First-principles data

Formula  Space group  Functional  Result
Be1 Mn1 O2  Pna2_1  HSE06  volume of the conventional unit cell (16 atoms) 151.7 Å³
Ruddlesden–Popper K3Cd2F7  -  PBEsol  unit cell volume (Z = 2) 423.4 Å³
Al1 Ir3 Li1 Sn2 Ta3  Imm2  r²SCAN  unit-cell volume 352.4 Å³; number of formula units Z 2
Al3 Co2 Ni1  P4/mmm  r²SCAN  unit cell volume (Z = 1) 68.54 Å³